Calculated properties

| Formula | Symmetry | Case | Method | Result |
|---|---|---|---|---|
| Ni3GeTe2 | P63/mmc | - | PBEsol+DMFT | linear specific heat coefficient γ 9.810 mJ/(mol K²) |
| Ni₃Al₄ (Ni → Pt substitution at 10 of 24 Ni sites) | - | - | r²SCAN | volume change on formation from the elements -2.87 %; energy of formation ΔEf -0.813 eV/atom; energy above the convex hull of competing phases 0.037 eV/atom |
| YZr₃Rh₄ | R3̄m, #166 | - | r²SCAN | distance to the convex hull 37 meV per atom; cohesive energy 6.20 eV per atom; electronic density of states at the Fermi level N(EF) 0.47 per eV per atom; unrenormalised electronic heat capacity coefficient 8.96 mJ/(mol K²); D_calc 8.52 g cm⁻³ |
| NiAs-type titanium(II) sulfide (TiS) | - | +3% shear strain between [11-20] and [1-100] | PBEsol+DMFT | linear specific heat coefficient γ 3.832 mJ/(mol K²) |
| VZn₂Al | P4/mmm, #123 | - | PBEsol+DMFT | linear specific heat coefficient γ 4.236 mJ/(mol K²) |
| cubic Laves phase HfCr₂ | - | - | r²SCAN | vibrational contribution to the entropy at 50 K 6.9 J/(mol K); vibrational contribution to the entropy at 100 K 27.9 J/(mol K); vibrational contribution to the entropy at 200 K 66.3 J/(mol K); vibrational contribution to the entropy at 298 K 93.3 J/(mol K); vibrational contribution to the entropy at 600 K 143.7 J/(mol K); vibrational contribution to the entropy at 1000 K 181.5 J/(mol K) |
| Hf₃Zn₃N | Fd3̄m, #227 | - | r²SCAN | vibrational contribution to the entropy at 50 K 21.0 J/(mol K); vibrational contribution to the entropy at 100 K 77.0 J/(mol K); vibrational contribution to the entropy at 200 K 165.9 J/(mol K); vibrational contribution to the entropy at 298 K 226.8 J/(mol K); vibrational contribution to the entropy at 600 K 343.0 J/(mol K); vibrational contribution to the entropy at 1000 K 430.5 J/(mol K) |
| NbFeBC | P4/nmm, #129 | on the lattice of HfFeBC | PBEsol+DMFT | linear specific heat coefficient γ 23.948 mJ/(mol K²) |